Computed values

When zinc blende CdSe (+3% strain along [110], no Poisson relaxation) is calculated with DFT-PBEsol, the min. optical phonon freq. at Γ (imag. as negative) is 156.4 1/cm.